Crystal, Symmetry, Functional, Remark, Result
Al5P2As2Sb, No. 44, GGA-PBEsol, -, lowest zone-centre optic mode frequency (negative when imaginary) 57.67 cm^-1; mean coefficient of linear thermal expansion at T = 300 K 2.744 10⁻⁶/K; Grüneisen coefficient at a temperature of 300 K 0.383; heat capacity at 300 K under constant pressure 217.4 J/(mol K); absolute entropy at 298.15 K 271.4 J/(mol K)
YCu3O3, No. 13, "PET-MAD, harmonic, on a structure that the potential relaxed and DFT didn't", -, "upper edge divided by lower edge of the lowest-frequency gap in the phonon spectrum computed with a machine-learning force field (1 without a gap) 1; zero-point energy from a machine-learned potential 53.6 meV atom⁻¹; S_vib (298 K, MLIP) 191.1 J/(mol K)"
glassy Ba-Te-O (cation ratio Ba:Te = 45:55), -, r2SCAN+rVV10, a learned potential made the glass, vibrational entropy at 300 K 3.51 k_B per atom; energy of zero-point motion 53.1 meV atom⁻¹
MoRh2Zn, No. 123, r²SCAN, -, energy above the convex hull 0.0 meV atom⁻¹; atomisation energy per atom 4.84 eV/atom; density of states at the Fermi level 0.55 per eV per atom; γ_band 5.20 mJ/(mol K²); density 10.94 g/cc